CuInTeS [I212121] was studied in HSE06, where its conventional cell volume equals 413.1 Å³ and its number of atoms in the cell equals 16.

Within r²SCAN, cesium tin oxide (Cs₄SnO₄) [C2/c] is found to have a conventional cell volume (36 atoms) of 948.6 Å³ and a volume per atom of 26.35 Å³.

Within PBEsol, LaAg₄In intermetallic [F4̄3m] is found to have a unit-cell volume (24 atoms) of 489.1 Å³.

Within PBEsol, gallium indium nitride (Ga₂InN₃) [C2/m] is found to have a volume of the unit cell (24 atoms) of 254.3 Å³.

Within r2SCAN+rVV10, Ni₂K₃SbO₆ [C2/m] is found to have a volume of the conventional unit cell (Z = 2) of 301.9 Å³ and a volume per atom of 12.58 Å³.

Within PBE, YGaAl2N4 [P3m1] is found to have a unit cell volume (8 atoms) of 101.5 Å³ and a volume per atom of 12.68 Å³.

sodium gallium telluride (NaGaTe₂) [I4̄2d] was studied in r²SCAN, where its conventional cell volume equals 541.9 Å³ and its number of atoms in the cell equals 16.

Within LDA, Si5C4Ge [Cm] is found to have a conventional cell volume (20 atoms) of 238.3 Å³.

W2CSi [Imm2] was studied in HSE03, where its cell volume V equals 101.1 Å³ and its number of formula units Z equals 2.

Within r²SCAN, Sc₂TiZn₃ intermetallic [Cmmm] is found to have a cell volume V of 209.0 Å³ and a number of formula units Z of 2.

Within r2SCAN+SOC, TiTa5W6 [Immm] is found to have a unit cell volume of 399.9 Å³ and a number of atoms in the cell of 24.

Ni3H5 [R-3m] was studied in r²SCAN, where its unit cell volume (hexagonal axes) equals 135.6 Å³ and its number of formula units Z equals 3.

Within WC, NiPd₂Zn intermetallic [Fm3̄m] is found to have a unit cell volume (Z = 4) of 211.9 Å³.

NbMoIr₆ intermetallic [P6̄m2] was studied in r²SCAN, where its conventional cell volume equals 117.3 Å³, its number of atoms in the cell equals 8 and its volume per atom equals 14.66 Å³.

Within B3LYP, gamma-TiAl [P4/mmm] is found to have a cell volume of 33.08 Å³ and a number of formula units Z of 1.

Within r²SCAN, MnFeGa intermetallic [Pnma] is found to have a volume of the unit cell (Z = 4) of 157.4 Å³ and a volume per atom of 13.12 Å³.

sodium thallium sulfide (Na₃Tl₅S₈) [P422] was studied in r²SCAN, where its volume of the conventional unit cell equals 387.7 Å³ and its number of formula units Z equals 1.

Within GFN1-xTB (tight binding), laitakarite (Bi₄Se₂S) is found to have a unit cell volume (hexagonal axes) of 557.1 Å³ and a number of atoms in the cell of 21.

Within PET-OMat-S (machine-learned potential), ThPtSn intermetallic [F4̄3m] is found to have a conventional cell volume of 316.6 Å³ and a number of formula units Z of 4.

ScGeSe [P4/nmm] was studied in r²SCAN, where its volume of the conventional unit cell equals 117.7 Å³ and its number of atoms in the cell equals 6.

Within r²SCAN, cubic rubidium antimonide is found to have a volume of the unit cell (Z = 4) of 693.5 Å³ and a volume per atom of 43.35 Å³.

barium lead phosphide (Ba₂PbP₂) [Cmc2₁] was studied in PBEsol, where its volume of the conventional unit cell (Z = 4) equals 624.8 Å³ and its volume per atom equals 31.24 Å³.

Mg₃TeO₆ (magnesium orthotellurate) [R3̄] was studied in r²SCAN, where its volume of the conventional unit cell (hexagonal axes, Z = 6) equals 661.2 Å³.

Within r²SCAN, HfZr₂Zn₃ intermetallic [I4/mmm] is found to have a unit cell volume (Z = 4) of 434.5 Å³ and a volume per atom of 18.10 Å³.

WMoS4 [Cm] was studied in vdW-DF-cx, where its unit cell volume equals 212.3 Å³ and its number of atoms in the cell equals 12.

RbClO₃ (rubidium chlorate) [R3m] was studied in r2SCAN+rVV10, where its unit cell volume (hexagonal axes) equals 248.1 Å³ and its number of formula units Z equals 3.

Within PBEsol, ordered Mg₀.₄Zn₀.₆S [I4̄m2] is found to have a unit cell volume (20 atoms) of 410.1 Å³.

Al₃BAs₄ [Cm] was studied in AM05, where its volume of the unit cell equals 327.3 Å³ and its number of formula units Z equals 2.

Within PET-OMat-S (machine-learned potential), wurtzite-kesterite silver zinc tin sulfide is found to have a unit cell volume of 378.2 Å³ and a number of formula units Z of 2.

Within r²SCAN, WPt [Pmma] is found to have a unit cell volume (Z = 2) of 61.00 Å³.

Within r2SCAN+rVV10, Sc2BiO2 [I4/mmm] is found to have a cell volume V of 169.0 Å³, a number of formula units Z of 2 and a volume per atom of 16.90 Å³.

Within r2SCAN+rVV10, ytterbium lutetium telluride (YbLu₂Te₄) [R3̄m] is found to have a volume of the conventional unit cell (hexagonal axes, Z = 3) of 673.9 Å³.